DFT results

r2SCAN+rVV10 gives LaYAl2O6 (Imm2, orthorhombic) a conventional cell volume of 209.3 Å³ and a number of formula units Z of 2. PET-OMAD-S (machine-learned potential) predicts that c-hafnium oxide has a conventional cell volume of 127.0 Å³ and a number of atoms in the cell of 12.